compound, space group, functional, result
Rb2K3IO6, C2/m, DFT (r2SCAN), magnitude of CQ(I) 25.8 MHz; highest-frequency I NQR line 7.68 MHz
CaGaAl, Pnma, DFT (r2SCAN), magnitude of CQ(Ga) 6.88 MHz; highest-frequency Ga NQR line 3.46 MHz; EFG tensor eigenvalue Vzz for Al 1.02 ×10²¹ V/m²; Al-site field-gradient asymmetry parameter 0.38; magnitude of CQ(Al) 3.61 MHz; highest-frequency Al NQR line 1.05 MHz
sodium calcium ruthenium oxide Na2CaRuO4, Imma, DFT (r2SCAN), magnitude of CQ(Ru) 78.1 MHz; highest-frequency Ru NQR line 23.4 MHz
Eu2ZnSi2O7, P-42_1m, DFT (r2SCAN), magnitude of CQ(Zn) 10.8 MHz; highest-frequency Zn NQR line 3.25 MHz; EFG tensor eigenvalue Vzz for Si 3.50 ×10²¹ V/m²; Si-site field-gradient asymmetry parameter 0.81